First-principles data

## Si0.58K0.3Ge0.06P0.06O1.58 glass
r2SCAN with HSE06's shift results
remark: a learned potential made the glass
computed Tauc gap: 5.83 eV
refractive index at 633 nm: 1.491

## Zr0.62Ti0.38O2 glass
r2SCAN with HSE06's shift results
remark: a learned potential made the glass
computed Tauc gap: 4.30 eV
refractive index at 633 nm: 2.278

## Si0.69Y0.23B0.08O1.845 glass
r2SCAN with HSE06's shift results
remark: a learned potential made the glass
computed Tauc gap: 6.736 eV
refractive index at 633 nm: 1.603

## amorphous Al57Ta43 oxide
r2SCAN with HSE06's shift results
remark: a learned potential made the glass
computed Tauc gap: 4.902 eV
refractive index at 633 nm: 1.913

## Al0.74Lu0.26O1.5 glass
r2SCAN with HSE06's shift results
remark: a learned potential made the glass
computed Tauc gap: 5.430 eV
refractive index at 633 nm: 1.759

## Hf0.35Mg0.3Al0.26Ti0.09O1.57 glass
r2SCAN with HSE06's shift results
remark: a learned potential made the glass
computed Tauc gap: 4.430 eV
refractive index at 633 nm: 1.910

## amorphous Ti35Zr33Si32 oxide
r2SCAN with HSE06's shift results
remark: a learned potential made the glass
computed Tauc gap: 4.449 eV
refractive index at 633 nm: 2.009

## Al0.84Y0.16O1.5 glass
r2SCAN with HSE06's shift results
remark: a learned potential made the glass
computed Tauc gap: 5.929 eV
refractive index at 633 nm: 1.740

## Al0.57Si0.19Lu0.15Ba0.09O1.55 glass
r2SCAN with HSE06's shift results
remark: a learned potential made the glass
computed Tauc gap: 5.837 eV
refractive index at 633 nm: 1.674

## Ge0.31Te0.25Se0.44 glass
r2SCAN with HSE06's shift results
remark: a learned potential made the glass; this method failed a lab check: Tauc gap, between like materials
computed Tauc gap: 1.059 eV

## Hf0.84Al0.16O1.92 glass
r2SCAN with HSE06's shift results
remark: a learned potential made the glass
computed Tauc gap: 5.490 eV
refractive index at 633 nm: 2.049